DFT results

orthorhombic CrHfSi (210) surface (Pnma) by PET-MAD, on structures that it relaxed and DFT didn't (remark: on (210), next to Cr and Hf) → co-adsorption energy of neighbouring NH3 fragments from a machine-learning interatomic potential at its own optimised geometries -1.88 eV